Computed values

* Mg3Ag2Bi (space group P4/mmm): DFT-r2SCAN reflectance (450 nm) 76 %, reflectance (550 nm) 84 %, reflectance (633 nm) 83 %, reflectance (650 nm) 82 %
* NbPt2Cu (space group Pmmn): DFT-r2SCAN reflectance (450 nm) 53 %, reflectance (550 nm) 56 %, reflectance (633 nm) 55 %, reflectance (650 nm) 55 %
* Nb2Ge (space group Pnma): DFT-r2SCAN reflectance (450 nm) 50 %, reflectance (550 nm) 54 %, reflectance (633 nm) 56 %, reflectance (650 nm) 56 %
* NdOs4P12 (space group Im-3): DFT-r2SCAN reflectance (450 nm) 42 %, reflectance (550 nm) 41 %, reflectance (633 nm) 45 %, reflectance (650 nm) 46 %
* CaPd3Al5 (space group Cmcm): DFT-r2SCAN reflectance (450 nm) 39 %, reflectance (550 nm) 59 %, reflectance (633 nm) 70 %, reflectance (650 nm) 71 %
* ordered ScAs0.5P0.5 (space group P63/mmc): DFT-r2SCAN reflectance (450 nm) 42 %, reflectance (550 nm) 40 %, reflectance (633 nm) 40 %, reflectance (650 nm) 40 %
* CaAu2ZnAl2 (space group P-3m1): DFT-r2SCAN reflectance (450 nm) 60 %, reflectance (550 nm) 65 %, reflectance (633 nm) 62 %, reflectance (650 nm) 61 %
* Hf2ZrZn6 (space group P6/mmm): DFT-r2SCAN reflectance (450 nm) 42 %, reflectance (550 nm) 46 %, reflectance (633 nm) 49 %, reflectance (650 nm) 49 %
* In15SnBi4 (space group P4/mmm): r2SCAN+rVV10 reflectance (450 nm) 82 %, reflectance (550 nm) 81 %, reflectance (633 nm) 80 %, reflectance (650 nm) 81 %
* Ni8Al2Sb (space group C2/m): DFT-r2SCAN reflectance (450 nm) 47 %, reflectance (550 nm) 57 %, reflectance (633 nm) 61 %, reflectance (650 nm) 61 %
* NiSnSe4 (space group Imma): DFT-r2SCAN reflectance (450 nm) 32 %, reflectance (550 nm) 31 %, reflectance (633 nm) 38 %, reflectance (650 nm) 39 %
* Ba2IrGa6 (space group P-3m1): DFT-r2SCAN reflectance (450 nm) 48 %, reflectance (550 nm) 57 %, reflectance (633 nm) 60 %, reflectance (650 nm) 61 %